Computed values

r²SCAN predicts that perovskite gadolinium orthogallate has a directionally averaged linear thermal expansion coefficient αL at 1000 K of 10.0 ppm/K and a directionally averaged linear thermal expansion coefficient αL at 1300 K of 10.1 ppm/K.
r²SCAN gives tetragonal Ta4Nb5In (#123) a bulk modulus K of 174 GPa.